At the DFT (r2SCAN) level, tetragonal SrIr4Ge4 (#123) shows a unit cell volume of 180.8 Å³ and a number of formula units Z of 1.
According to vdW-DF-cx, triclinic La4Cu6MnS10 (#2) has a unit-cell volume (Z = 1) of 392.5 Å³.
According to DFT (r2SCAN), rhombohedral Ca3Ni7B2 (#166) has a unit cell volume (hexagonal axes) of 475.2 Å³ and a number of atoms in the cell of 36.
At the DFT (LDA) level, trigonal In2Ga2PSb3 (#156) shows a cell volume of 231.3 Å³, a number of atoms in the cell of 8 and a volume per atom of 28.91 Å³.
At the MS2 level, zircon-type YbVO4 shows a unit-cell volume of 308.9 Å³ and a number of atoms in the cell of 24.
At the r2SCAN+U level, NiInTeO6 (P42nm) shows a cell volume (18 atoms) of 204.5 Å³.
At the hybrid DFT (HSE06) level, trigonal Zn2SeTe (#156) shows a volume of the unit cell (12 atoms) of 312.2 Å³.
At the SevenNet-l3i5 (machine-learned potential) level, FeNiB2 (Pmn21) (remark: doubtful: it relaxed to a cell whose proportions differ from the given one's by over 8%) shows a unit-cell volume of 65.04 Å³ and a number of atoms in the cell of 8.